We ran r2SCAN, Reuss's bound at 300 K on TiCrN$_{2}$ in R$\bar{3}$m, no. 166 and found that its r2SCAN Reuss-averaged bulk modulus at 300 K is 266.6 GPa.